First-principles data

| Formula | Symmetry | Method | Remark | Formation energy [eV per atom] |
|---|---|---|---|---|
| Gd4O5 | Iba2, #45 | r2SCAN | - | -3.40 |
| Ga4Al3N5P2 | Cm | HSE06 | doubtful: it includes the strain energy of another functional's geometry | -0.60 |
| CoGa2SSe3 | P1 | PET-OMat-S+D3(BJ) (machine-learned potential) | not the ground state | -0.46 |
| Co2Ni2CuAl5 | P2/m, #10 | LDA | doubtful: it includes the strain energy of another functional's geometry | -0.59 |
| MgGa2SnN4 | I-42m | vdW-DF-cx | doubtful: it includes the strain energy of another functional's geometry | -0.62 |
| ScZrP2 | P4/mmm, #123 | r2SCAN | - | -1.63 |
| C16H16HgN2O8S2 | P-1 | r2SCAN+rVV10 | - | -0.17 |
| SrPtO3 | Cmcm, #63 | r2SCAN | - | -1.72 |
| Ti7MnFe16Si8 | Fm-3m, #225 | r2SCAN | - | -0.47 |
| SrRhNiSb2 | P4/nmm, #129 | HSE06 | doubtful: it includes the strain energy of another functional's geometry | -0.75 |
| CuInHfTe3 | Cmcm, #63 | r2SCAN+rVV10 | - | -0.57 |
| Pd3Ag2Sb | Cmmm, #65 | r2SCAN+SOC | doubtful: it includes the strain energy of another functional's geometry | -0.23 |
| TiMn2Pt | P4/mmm, #123 | r2SCAN | - | -0.56 |
| CsRbCaBr4 | I4mm | r2SCAN+rVV10 | - | -2.15 |
| Pd2AgB | R3m, #160 | r2SCAN | - | -0.14 |
| V3BN | Cmcm, #63 | r2SCAN | - | -0.92 |